First-principles data

Q: What does DFT (r2SCAN) give for monoclinic ordered Ga0.75Al0.25N [Pm, no. 6]?
A: The constant-volume heat capacity at 50 K is 2.8 J/(mol K), the constant-volume heat capacity at 100 K is 11.0 J/(mol K), the constant-volume heat capacity at 200 K is 24.4 J/(mol K), the constant-volume heat capacity at 298 K is 33.6 J/(mol K), the constant-volume heat capacity at 600 K is 44.6 J/(mol K) and the constant-volume heat capacity at 1000 K is 47.8 J/(mol K).